Simulation summary

In experiments on AlP (F-43m), the thermal conductivity is 90 W/(m K) (zincblende, 298 K). Calculations on zinc-blende AlP (space group F-43m) with PBEsol yield a mean phonon thermal conductivity κph at a temperature of 300 K of 84.42 W/mK and a mean κ_lat of the monoisotopic crystal at room temperature of 84.42 W/mK.
Calculations on K2LiNbO4 (space group P21, monoclinic) with r²SCAN yield a formation energy of -2.4 eV per atom.
Calculations on Co2O6Te (space group P312, trigonal) with r²SCAN+U yield a V/N of 10 Å³ per atom.
With PBEsol, we obtain for wurtzite MgTe (space group P63mc, hexagonal) a minimum optical phonon frequency ω_min at the Γ point (imaginary modes negative) of 36.30 cm-1.
Calculations on AgAlRuTi (space group I-4m2, tetragonal) with RPBE yield a V/N of 16 Å³ per atom.
Calculations on Cl4GeSr (space group Pmn21, orthorhombic) (wavelength: 1550) with crystal optics for second-harmonic generation (r²SCAN+rVV10's bands, shifted to HSE06's gap) yield a birefringent walk-off at the best phase-matching orientation for a 1550 nm pump of 3.5 °, a Δn at 1550 nm of 0.159 and a min. phase-matched λ2ω of 328 nm.
With HSE06, we obtain for CuN2Ta (space group P63/mmc, hexagonal) a calculated smallest direct gap of 2.06 eV.
Calculations on AgAlS2 (space group P3m1, trigonal) (-0.75% uniaxial strain along [0001]) with PBEsol yield a modulus of rigidity (Hill average) of 34.12 GPa, a modulus of elasticity (Hill average) of 90.86 GPa, a C11 of 134.1 GPa, a C12 of 53.99 GPa and a C13 of 62.11 GPa.
With r²SCAN, we obtain for Nb2FeB2 (space group P4/mbm) (no spin) a D_calc of 7.87 g/cc, an E_coh of 6.51 eV per atom and an electronic DOS g(EF) of 0.47 per eV per atom.
With r²SCAN, we obtain for CsMnAs (space group P4/nmm) a formation energy of -0.7 eV per atom.
Calculations on CHf3N2 (space group P-3m1, trigonal) with r²SCAN yield a calculated band gap Eg of 0.0 eV.
Calculations on NiMnWO6 (space group P42nm) with r²SCAN+U yield a calculated smallest direct gap of 1.63 eV.